orthorhombic InLaCa<sub>2</sub>S<sub>4</sub> in No. 65 was studied in vdW-DF-C09 (remark: doubtful: it includes the strain energy of another functional's geometry), where its energy relative to the ordered P2/m structure equals -5.411 meV atom⁻¹.